Calculated properties

* Co4 Fe1 (space group R-3m, No. 166): r2SCAN Im ε_inter at ħω = 3 eV 18, Im ε_inter at ħω = 5 eV 4.5